Calculated properties

DFT-r2SCAN gives the W-Ru-Be compound WRu2Be in #225 a cell volume of 210.1 Å³ and a number of atoms in the cell of 16.

DFT-PBEsol predicts that the Co-Ga compound Co8Ga in #139 has a cell volume (Z = 2) of 191.8 Å³.

r²SCAN+rVV10 predicts that PbClI in #156 has a cell volume V (Z = 1) of 108.4 Å³.

optPBE-vdW gives potassium lithium tantalum oxide (KLiTa2O6) in #225 a cell volume V of 512.3 Å³, a number of formula units Z of 4 and a volume per atom of 12.81 Å³.

DFT (LDA) predicts that rock-salt YAs in Fm-3m has a cell volume of 185.4 Å³, a number of formula units Z of 4 and a volume per atom of 23.18 Å³.

DFT-r2SCAN predicts that SrCrSnAs2 in C2/m has a cell volume of 1033 Å³ and a number of formula units Z of 8.

r²SCAN0 predicts that Hg2GeSiSb4 in #82 has a unit cell volume (16 atoms) of 482.7 Å³.

rev-vdW-DF2 predicts that Te3P4 in #12 has a unit cell volume of 314.9 Å³ and a number of atoms in the cell of 14.

DFT (LDA) predicts that strontium titanium tin oxide (Sr2TiSnO6) in #225 has a conventional cell volume of 491.3 Å³ and a number of formula units Z of 4.

DFT-r2SCAN gives vanadium tungsten carbide (VW2C3) in #166 a volume of the unit cell (hexagonal axes, 54 atoms) of 534.1 Å³.

r²SCAN+D3(BJ)-ATM predicts that Zn2Ge2P2SbAs in P1 has a conventional cell volume (8 atoms) of 177.6 Å³.

PET-MAD-S 1.6 (machine-learned potential) predicts that the Nb-Ni compound Nb5Ni2 in #139 has a cell volume V (Z = 2) of 224.3 Å³ and a volume per atom of 16.02 Å³.

PET-OMAD-S (machine-learned potential) predicts that AlCuSSe in #12 has a volume of the conventional unit cell of 286.0 Å³ and a number of atoms in the cell of 16.

GFN1-xTB (tight binding) gives indium aluminum nitride (In5AlN6) in #156 a unit cell volume of 198.6 Å³, a number of formula units Z of 1 and a volume per atom of 16.55 Å³.

r²SCAN+D3 gives K3Cr2P3S12 in P21/c a cell volume of 2050 Å³ and a number of formula units Z of 4.

DFT (LDA) predicts that the Y-Hg compound YHg in #221 has a unit cell volume of 47.72 Å³ and a number of atoms in the cell of 2.